Computed values

## Cu3NiAl4 (P4/mmm)
MACE-MPA-0 (machine-learned potential) results
unit-cell volume: 102.3 Å³
number of atoms in the cell: 8